tetragonal Fe6AlGe (space group P4/mmm) by r²SCAN → magnetisation 1.77 T, spin polarisation at Fermi level 26 %
K3Tl3VBr8 (space group R-3m) by r2SCAN+U+rVV10 → magnetisation 0.064 T
monoclinic KCuIrBr6 (space group C2) by r2SCAN+rVV10 → magnetisation 0.044 T
Co2FeO4 (space group Imma) by r2SCAN+U → magnetisation 0.33 T; vs measured: Co2FeO4 (spinel, Fd-3m): saturation moment per atom = 0.14 μB (0 K)
triclinic SrPa9O20 (space group P-1) by r²SCAN → magnetisation 0.20 T, spin polarisation at Fermi level 100 %
tetragonal Y2ScSb2 (space group P4/mbm) by r2SCAN+rVV10 → magnetisation 0.080 T, spin polarisation at Fermi level 67 %
Sc6Ga2C (space group Fm-3m) by r²SCAN → magnetisation 0.074 T, spin polarisation at Fermi level 25 %
angelellite (Fe4O3(AsO4)2) (space group P-1) by r2SCAN+U → magnetisation 0.00 T, lead of parallel spins over the best other order -143 meV per magnetic atom
cubic RbAg4Cu3F12 (space group Im-3) by r²SCAN → magnetisation 0.16 T, spin polarisation at Fermi level -97 %
NaLi2CeBr6 (space group R3) by r2SCAN+U → magnetisation 0.041 T
rhombohedral Rb4U3PuSe8 (space group R-3m) by r2SCAN+rVV10 → magnetisation 0.32 T, spin polarisation at Fermi level 100 %
Cu2Co3MnO8 (space group P213) by r2SCAN+U → magnetisation 0.17 T
tetragonal ScRh8 (space group I4/mmm) by r²SCAN → magnetisation 0.13 T, spin polarisation at Fermi level -6 %
orthorhombic LiY2Ti2O5S2 (space group Immm) by r²SCAN → magnetisation 0.055 T, spin polarisation at Fermi level 36 %
trigonal BaV2Cl6 (space group P-31m) by r2SCAN+U+rVV10 → magnetisation 0.29 T